| compound | space group | method | result |
|---|---|---|---|
| Li3AuCl4 | R3m | DFT-r2SCAN | unit-cell volume (hexagonal axes, 24 atoms) 515.9 Å³ |
| GaAlO3 | R32 | DFT-PBEsol | unit-cell volume (hexagonal axes, Z = 6) 274.8 Å³ |
| RuNbO4 | Cmmm | DFT-PBEsol | unit-cell volume 132.4 Å³; number of atoms in the cell 12 |
| Ta3Nb2B6 | Cmmm | DFT-r2SCAN | unit-cell volume 235.4 Å³; number of atoms in the cell 22 |
| RuCoNi2Si8 | P4mm | MACE-MPA-0 (machine-learned potential) | unit-cell volume 164.6 Å³; number of atoms in the cell 12 |
| Ba2HgTaO6 | Fm-3m | DFT-r2SCAN | unit-cell volume 599.6 Å³; number of atoms in the cell 40 |
| InB3N2P2 | P21/m | PET-MAD-S 1.6+D3(BJ) (machine-learned potential) | unit-cell volume 223.5 Å³; number of atoms in the cell 16; volume per atom 13.97 Å³ |
| Er2(CN2)NBr | Cmmm | r2SCAN+rVV10 | unit-cell volume 430.9 Å³; number of formula units Z 4; volume per atom 15.39 Å³ |
| MgSnSb2 | I-42d | DFT-r2SCAN | unit-cell volume 556.6 Å³; number of atoms in the cell 16 |
| BaCdMnO4 | Fmm2 | DFT-r2SCAN | unit-cell volume 363.2 Å³; number of formula units Z 4 |
| GeSi9 | Cm | PET-MAD-S 1.6 (machine-learned potential) | unit-cell volume 407.9 Å³; number of atoms in the cell 20 |
| Mg2MnGaO5 | Ima2 | PBE+U | unit-cell volume 387.4 Å³; number of atoms in the cell 36 |